According to MACE-MPA-0 (machine-learned potential), Hf₄Si₂AsS (space group P-6m2, #187) has a volume of the conventional unit cell of 151.8 Å³ and a number of formula units Z of 1.

At the PBEsol level, Cu₂RhMg₃ (space group P-3m1, #164) shows a unit cell volume (Z = 1) of 89.23 Å³.